ZrRhPt (space group P6_3/mmc, No. 194) | HSE12s | softest optical mode frequency at q = 0 (negative if unstable) 67.31 1/cm